Computed values

compound  symmetry  system  functional  remark  result
In2PtBa  Cmcm  -  r2SCAN meta-GGA  metallic, and in good metals electrons carry most of the heat  electronic thermal conductivity by Wiedemann Franz at 300 K 25 W/(m K); bulk over shear modulus 2.06; longitudinal sound speed 3.12 km/s; transverse sound speed 1.69 km/s; mean sound speed 1.89 km/s; Debye temperature 187 K; minimum lattice thermal conductivity 0.40 W/(m K)
Cd4MgSeS4  I-4  -  r2SCAN meta-GGA  -  theoretical band gap 1.86 eV
Zn3MgNa2KRbP4  Cm  -  r2SCAN+D4  doubtful  mean electronic relative permittivity 7.013; long-wavelength refractive index (mean over directions) 2.648
MnCe2O4  Fd-3m  -  HSE06 hybrid DFT  -  theoretical band gap 1.88 eV
NaFe2HP2O8  P-1  -  r2SCAN+U  -  bulk over shear modulus 2.71; longitudinal sound speed 4.41 km/s; transverse sound speed 2.19 km/s; mean sound speed 2.46 km/s; Debye temperature 311 K; minimum lattice thermal conductivity 0.88 W/(m K)
AgAuCs4As2  C2/m  -  r2SCAN+D3(BJ)-ATM  doubtful  static dielectric constant 11.6
K2AgPa2Se6  C2/c  -  HSE06 hybrid DFT  -  theoretical band gap 1.11 eV
Sr8Mn2FeN8  C2/m  -  r2SCAN meta-GGA  -  plasma frequency 0.99 eV; rms Fermi velocity 1.79 ×10⁵ m/s; resistivity times mean free path 94.9 ×10⁻¹⁶ Ω m²; lowest plasma frequency 0.09 eV; highest plasma frequency 1.69 eV; resistivity times mean free path along best axis 33.5 ×10⁻¹⁶ Ω m²
La2HfRh3As4  P-4m2  -  r2SCAN meta-GGA  -  quadrupole coupling size (Hf) 745 MHz; highest NQR line (Hf) 160 MHz
WSTe  F-43m  cell parameters taken from SnSTe  HSE12  -  density of states within about 0.4 eV of the Fermi level 0.569 states/eV per atom
MnPd14Bi  P4/mmm  -  r2SCAN meta-GGA  -  field gradient Vzz (Mn) -0.88 ×10²¹ V/m²; field gradient's asymmetry (Mn) 0.00; quadrupole coupling size (Mn) 6.99 MHz; highest NQR line (Mn) 2.10 MHz; field gradient Vzz (Bi) -5.61 ×10²¹ V/m²; field gradient's asymmetry (Bi) 0.00
Nb4C2SbS  P-6m2  -  r2SCAN meta-GGA  -  field gradient Vzz (S) 2.57 ×10²¹ V/m²; field gradient's asymmetry (S) 0.00; quadrupole coupling size (S) 4.31 MHz; highest NQR line (S) 2.15 MHz
Ba6AgI5  C2/m  -  r2SCAN+rVV10  -  states at Fermi level with spin-orbit coupling 0.52 per eV per atom
In2CrTi5  I4/mcm  -  r2SCAN meta-GGA  -  formation energy -0.08 eV per atom
In4BAs2PSb2  Cm  ε_biax = -0.8% in the (001) plane  DFT-LDA  doubtful: the gap is so narrow that the bands may be crossed or inverted  theoretical band gap 0.03 eV
BaZn2Al5  Immm  (100) surface, 10.6 Å film  r2SCAN+SOC  -  surface energy 0.69 J/m²
InZr3  I4/mmm  -  r2SCAN meta-GGA  -  interband ε2 (3 eV) 17; interband ε2 (5 eV) 7.7
PdZrHf  I4mm  -  r2SCAN meta-GGA  -  resistivity times mean free path along worst axis 13.1 ×10⁻¹⁶ Ω m²
Zn2As3Br  C2/c  -  r2SCAN meta-GGA  -  lowest optical phonon at the zone centre (negative if imaginary) 52.89 cm⁻¹; mean lattice thermal conductivity at 300 K 4.776 W/(m K); mean lattice thermal conductivity at 300 K with a single isotope of each element 4.817 W/(m K)
Cr5AlSe8  F-43m  T = 300 K  r2SCAN meta-GGA  -  cubic forces at classical thermal displacements percent of harmonic 18; four phonon percent of heat carrying phonons scattering 4; tunnelling percent of conductivity 2
Al6ZnMg  Amm2  -  r2SCAN meta-GGA  -  formation energy 0.02 eV per atom
C3H4BrCdN3S  P21/c  -  r2SCAN+rVV10 shifted to the HSE06 gap  -  refractive index at 589 nm (at 10° from c) 1.78; refractive index at 589 nm (along b) 1.95; refractive index at 589 nm (at 35° from a) 1.96
SrPb5Te6  C2/m  at 3 GPa  HSE06 hybrid DFT  -  theoretical band gap 1.46 eV
Al3Ga  I4/mmm  -  r2SCAN meta-GGA  -  width of hyperbolic range 0.00 eV; mean interband ε2 from 800 to 2500 nm 54
Ga3BN2P2  P3m1  -  HSE06 hybrid DFT  doubtful: it includes the strain energy of another functional's geometry  formation energy -0.30 eV per atom
CuSc4Te  P21/m  Te-site S (S_Te), 1/4 substitution  HSE06 hybrid DFT  -  substitution energy -0.51 eV
AlZnRhNi  F-43m  -  r2SCAN meta-GGA  -  states at the Fermi level per eV per atom of its element (Ni 3d) 0.65; states at the Fermi level per eV per atom of its element (Rh 4d) 0.52; states at the Fermi level per eV per atom of its element (Zn 3d) 0.010; states at the Fermi level per eV per atom of its element (Al 3p) 0.36
HoTaO4  C2/c  interstitial Ta  DD-RSH-CAM  further charges may be stable; 4f levels left out  transition level above valence band (+5/+3) 3.73 eV; transition level below conduction band (+5/+3) 3.24 eV; transition level above valence band (+3/+1) 4.42 eV; transition level below conduction band (+3/+1) 2.56 eV; transition level above valence band (+1/0) 5.19 eV; transition level below conduction band (+1/0) 1.79 eV
Zn8Au3La3  C2/m  -  r2SCAN meta-GGA  -  unscreened plasma energy of free electrons 3.40 eV; least unscreened plasma energy over polarisations 2.54 eV; lowest plasmon 12.27 eV; plasmonic quality −ε1/ε2 at 633 nm 0.33; sunlight absorbed by an opaque piece 35 %; daylight through a 10 nm film 23 %
Ru2TiO6  Pbcn  -  r2SCAN meta-GGA  -  formation energy -1.83 eV per atom
TiHfN2  P4/mmm  -  r2SCAN meta-GGA  -  width of hyperbolic range 0.00 eV; mean interband ε2 from 800 to 2500 nm 4.2
PbIn3Ni4TiZr3Li3  R3m  temperature: 300, bands: hse06, carriers: electrons, doping: 19  derived from AMSET without the carriers' screening of phonons (r2SCAN's bands fitted to HSE06's, with spin-orbit coupling), and from the phonons' Boltzmann equation (r2SCAN)  -  peak figure of merit with electrons at 300 K for the calculated lattice 0.19